HCoOCl (P6₃mc, hexagonal), (112̄0) surface, 4.9 Å thick film
functional: SevenNet-0 (machine-learned potential)
surface formation energy: 0.3 J m-2

SnO₂-GeO₂-WO₃ glass (molar ratio 51:29:20)
functional: r2SCAN+rVV10
remark: a learned potential made the glass
Cahill-Pohl minimum thermal conductivity at room temperature: 0.79 W/(m·K)
high-temperature minimum thermal conductivity (Cahill model): 0.85 W/(m·K)
longitudinal speed of sound: 4.15 km s⁻¹
vT: 2.32 km s⁻¹

Ta₅MnFe₄ (P4/mmm, tetragonal)
functional: r²SCAN
volume-specific absorption cross-section σ_abs/V of a small sphere in H₂O (400–700 nm): 9.4 μm²/μm³
volume-specific absorption cross-section σ_abs/V of a small sphere in H₂O (700–1350 nm): 4.5 μm²/μm³

Ga₄Sb₃As (I4̄2m, tetragonal), (101) surface
functional: r2SCAN+rVV10
surface formation energy: 0.8 J m-2